Calculated properties

We ran r²SCAN on Pd1 Sc8 Zn2 (C2/m) and found that its mean-field transition temperature TMF is 81 K, its Curie–Weiss θ is 81 K and its magnon bandwidth is 119 meV.

We ran r2SCAN+U on F5 K2 Mn1 (C2/c) and found that its mean-field transition temperature TMF is 97 K and its Curie–Weiss θ is -98 K.

When Bi1 Sb2 Sc4 (I4̄2d) is calculated with r²SCAN, the mean-field transition temperature TMF is 761 K, the Curie–Weiss θ is 761 K and the magnon bandwidth is 863 meV.

When Cr1 V12 (R3̄m) is calculated with r²SCAN, the mean-field transition temperature TMF is 728 K, the Curie–Weiss θ is -822 K and the magnon bandwidth is 490 meV.

We ran r²SCAN on Ca1 Mg14 Ni1 O16 (P4/mmm) and found that its mean-field transition temperature TMF is 231 K, its Curie–Weiss θ is -217 K, its magnon bandwidth is 64 meV and its highest magnon speed is 41 km/s.

When Bi2 Sc6 Zn1 (P6̄2m) is calculated with r²SCAN, the mean-field transition temperature TMF is 931 K, the Curie–Weiss θ is 917 K and the magnon bandwidth is 870 meV.

We ran r2SCAN+U on F8 Mn1 Zn3 (Cm) and found that its mean-field transition temperature TMF is 26 K, its Curie–Weiss θ is -26 K, its magnon bandwidth is 2.7 meV and its highest magnon speed is 1.6 km/s. Measurements on Mn0.25Zn0.75F2 (alloy, rutile, P42/mnm) find a Curie-Weiss temperature of -25.5 K (Curie-Weiss fit 76-295 K, magnetic susceptibility).

When RbFeSeS (C2/m) is calculated with r²SCAN, the mean-field transition temperature TMF is 1940 K, the Curie–Weiss θ is -2230 K, the magnon bandwidth is 232 meV and the highest magnon speed is 96 km/s.